Computed values

SrAg2F8 [I422, #97], free holes | HSE06 + spin-orbit coupling | Seebeck coefficient at 900 K (doping 1e+18 per cm³) 830 μV/K | Seebeck coefficient at 900 K (doping 1e+19 per cm³) 632 μV/K | Seebeck coefficient at 900 K (doping 1e+20 per cm³) 434 μV/K | Seebeck coefficient at 900 K (doping 1e+21 per cm³) 241 μV/K
CrSb3(PO4)6 [R3, #146] | r²SCAN+U | highest phonon frequency 1285 cm-1 | highest longitudinal phonon frequency at gamma 1285 cm-1 | mean phonon frequency 518 cm-1 | Debye temperature of the mean phonon frequency 993 K | widest phonon gap 278 cm-1 | zero point energy 96.3 meV/atom
Rb2BiUTe4 [P2/m, #10] | r²SCAN+rVV10 shifted to the HSE06 gap | refractive index at long wavelengths 2.75 | electronic permittivity 7.55 | refractive index at 589 nm 2.64 | birefringence at long wavelengths 0.367 | birefringence at 589 nm 0.172 | onset of direct absorption at 1 per μm 1.50 eV
BaLa2Sb2 [P4/mbm] | r²SCAN+rVV10 | net moment 0.00 μB/atom
SrZrGe2O7 [C2, #5] | DFT (r2SCAN) | mean electron mass 0.49 m_e
SrHfGe2O7 [C2], at 300 K | DFT (r2SCAN) | median free path (heat carriers) 19 nm | median speed (heat carriers) 2.8 km/s | median lifetime (heat carriers) 5.6 ps
WAlO4 [Cmmm] | RPA@r²SCAN | energy of formation -2.61 eV/atom
Ni5CoBr12 [C2/m] | r²SCAN+U+rVV10 shifted to the HSE06 gap | refractive index at 589 nm (perpendicular to the ab plane) 2.09 | refractive index at 589 nm (along b) 2.17 | refractive index at 589 nm (along a) 2.17